First-principles data

When the 121Sb Mössbauer resonance in cubic Co3 Sb4 Th3 (I4̄3d) is calculated with DFT-r2SCAN, the Sb isomer shift relative to InSb is 1.42 mm/s, the antimony nuclear quadrupole coupling e²Qq is 2.86 mm/s, the principal component of the electric field gradient at the antimony site is -6.51 ×10²¹ V/m² and the electric field gradient asymmetry η at the antimony nucleus is 0.00.
When CuAu8In2 (C2/m) is calculated with DFT-r2SCAN, the dNN(Cu–Au) is 2.64 Å, the NN Au–Au separation is 2.79 Å and the dNN(Au–In) is 2.84 Å.